Simulation summary

Rb2MnZr3O2F12 (space group Imm2, orthorhombic) / PBEsol+U, of the electrons alone, at long wavelengths / refractive index (RI) 1.676 / birefringence magnitude 0.239
Sc3CoAg2 (space group Cmmm, orthorhombic), -1.2% biaxial strain in the (001) plane / r²SCAN / average volume per atom 18.1 Å3/atom
Co2Mn3Fe(PO4)6 (space group P1, triclinic) / r2SCAN+U / average volume per atom 11.7 Å3/atom
LaScO3 (space group P2_1/m, monoclinic), point defect Sc_La^×, 30-atom cell, from the pure elements / r²SCAN / formation energy E_f 1.11 eV
Ni2SbO3 (space group P-1, triclinic) / r2SCAN+U / electron effective mass along a direction 25° from [1−10] 0.34 m_0 / electron effective mass along a direction 15° from [011] 1.4 m_0 / electron effective mass along a direction 15° from [110] 2.6 m_0
AgAlSnSe4 (space group Imma, orthorhombic) / r2SCAN shifted to the HSE06 gap / na(589 nm) 2.84 / refractive index along the b axis at 589 nm 3.07 / nc(589 nm) 3.00
HoIn (space group Pm-3m, cubic) / r²SCAN (remark: metallic, and in good metals electrons carry most of the heat) / bulk modulus divided by modulus of rigidity 2.75 / compressional wave velocity 3.24 km s⁻¹ / S-wave velocity VS 1.60 km s⁻¹ / vm 1.80 km s⁻¹ / Debye temperature TD 181 K / minimum lattice thermal conductivity κ_min 0.41 W/mK
SrZnPF (space group P4/nmm, tetragonal) / r²SCAN / wavenumber shift per unit pressure of the highest-lying mode 4.8 cm-1/GPa / Grüneisen parameter of the highest-frequency mode 0.92 / lowest Grüneisen parameter among modes from 50 cm-1 upward 0.92 / bulk modulus 65 GPa
SrAgScTe3 (space group P2_1/m, monoclinic) / HSE06 + SOC / intrinsic Seebeck coefficient along the direction of highest electrical conductivity at 900 K -49 uV/K / thermoelectric power of the undoped crystal along its second-best conducting axis at 600 K -206 uV/K / thermoelectric power of the undoped crystal along its second-best conducting axis at 900 K -158 uV/K / intrinsic thermopower along the third most conductive direction at 600 K 344 uV/K / intrinsic thermopower along the third most conductive direction at 900 K 301 uV/K
Y2PdSi3 (space group Imm2, orthorhombic) / r²SCAN / average volume per atom 19.4 Å3/atom
BeMg3Te4 (space group I-42m) / PBEsol / lowest ω_opt(Γ) (< 0 if imaginary) 55.26 1/cm / ε∞ (isotropic average) 6.154 / directionally averaged long-wavelength refractive index 2.481 / optical anisotropy Δn (ne − no) -0.011
PaBr2Cl2 (space group Cmmm, orthorhombic) / r2SCAN+rVV10 / magnetic moment per atom 0.00 μB/atom
In2Ga4Te3S3 (space group Cm, monoclinic) / SCAN / theoretical minimum vertical band gap 1.417 eV
Ca2CdIBr5 (space group Cm, monoclinic), +1.2% uniaxial strain along [010] / vdW-DF-C09 / average volume per atom 30.2 Å3/atom
ZrAuAl (space group P-6m2, hexagonal) / r²SCAN / unscreened Drude plasma frequency ħω_p 4.26 eV / lowest principal unscreened plasma frequency 3.71 eV / lowest bulk plasmon energy 13.75 eV / interband absorption edge 0.54 eV / solar-weighted absorptance of an optically thick sample 49 % / visible light transmission (VLT) through a 10 nm film 24 %
K2Cd(CO3)2 (space group R-3m, rhombohedral) / r2SCAN, harmonic / lowest Γ-point optical phonon frequency (r2SCAN, negative if imaginary) 70 1/cm / r2SCAN maximum zone-center phonon frequency without the nonanalytic correction 1414 1/cm / ω_min at cell-doubling q-points (r2SCAN, negative if imaginary) 45 1/cm / largest imaginary phonon frequency (r2SCAN, given as negative, 0 if none) 0 1/cm / maximum phonon wavenumber at the r2SCAN level 1548 1/cm / average phonon frequency ⟨ω⟩ calculated with r2SCAN 475 1/cm
LaAtCl2 (space group P21/m) / r2SCAN+rVV10 / m*h,a 0.64 m_0 / mh* along b 2.3 m_0
LaTiO3Br (space group C2/m, monoclinic) / r²SCAN / number of 5d electrons per lanthanum atom in filled states 1.2 / La 5d-band center vs. VBM (occupied states) -2.14 eV / number of 4f electrons per lanthanum atom in filled states 0.2 / La 4f-band center vs. VBM (occupied states) -1.24 eV / number of 3d electrons per titanium atom in filled states 1.9 / Ti 3d-band center vs. VBM (occupied states) -2.72 eV
ZnAl2Se2S2 (100) (space group C2, monoclinic) / r²SCAN / surface ionization energy 6.24 eV
La3Rh2Ag2Ge4 (space group Immm, orthorhombic) / r²SCAN / N(EF) 0.59 per eV per atom
interface of AlSb with InxAl1−xSb (x = 0.1875) grown on GaSb(001) / HSE06 + SOC / conduction-band edge of In0.1875Al0.8125Sb above that of AlSb -0.007 eV / valence-band edge of AlSb above that of In0.1875Al0.8125Sb -0.141 eV / theoretical Eg(AlSb) 1.456 eV / theoretical Eg(In0.1875Al0.8125Sb) 1.307 eV
C17H13ClO2 (space group P2_1, monoclinic) / r2SCAN+rVV10 / number of 3p electrons per chlorine atom in filled states 5.1 / Cl 3p-band center vs. VBM (occupied states) -3.14 eV
Fr2NbOCl5 (space group I4mm) / r2SCAN+rVV10 / bulk modulus divided by modulus of rigidity 2.04 / compressional wave velocity 2.35 km s⁻¹ / S-wave velocity VS 1.28 km s⁻¹ / vm 1.43 km s⁻¹ / Debye temperature TD 137 K / minimum lattice thermal conductivity κ_min 0.28 W/mK
Na4Sc3NpS8 (space group R-3m, rhombohedral) / r²SCAN / ab-plane hole mass 0.80 m_0
Sr2NiAuAs2 (space group P-6m2, hexagonal) / r²SCAN / mean net atomic charge of Sr from Bader analysis 1.44 e / mean net atomic charge of Ni from Bader analysis -0.31 e / mean net atomic charge of Au from Bader analysis -0.71 e / mean net atomic charge of As from Bader analysis -0.92 e
ScRh5In4 (space group P4/mmm) / r²SCAN / Im ε_inter at ħω = 3 eV 10 / Im ε_inter at ħω = 5 eV 13
zinc-blende AlP (space group F-43m, cubic) / AFQMC / average volume per atom 20.5 Å3/atom
HfMnSi (space group Pnma), (100) surface, ending in Hf over Hf / r²SCAN / work function φ 3.86 eV
pilsenite (Bi4Te3), holes / r2SCAN + SOC (remark: The undoped crystal's own electrons and holes change the coefficient by 10 μV/K or more up to 10¹⁹ per cm³ at 300 K, up to 10²⁰ at 600 K and up to 10²⁰ at 900 K, and the second set's often at heavier doping and lower temperature too. Those values, of which some even have their sign reversed, hang on the overlap, and on giving electrons and holes the same relaxation time. r2SCAN can close a real gap) / S (300 K, doping 1e+18 cm⁻³) -90 uV/K / S (300 K, doping 1e+19 cm⁻³) -65 uV/K / S (300 K, doping 1e+20 cm⁻³) 112 uV/K
NaPaF6 (space group Fm-3m, cubic) / HSE06 / theoretical E_gap 6.97 eV
florenskyite (TiFeP), (210) surface plane, P termination above Ti / r²SCAN / work function φ 4.22 eV
La2Ag3Ga4Al (space group P-4m2) / r²SCAN / zz component of the La electric-field-gradient tensor in its principal axis system 6.28 ×10²¹ V/m² / EFG asymmetry parameter η at the La site 0.36 / magnitude of CQ(La) 31.3 MHz / frequency of the uppermost La NQR line 6.61 MHz / zz component of the Al electric-field-gradient tensor in its principal axis system -1.48 ×10²¹ V/m² / EFG asymmetry parameter η at the Al site 0.00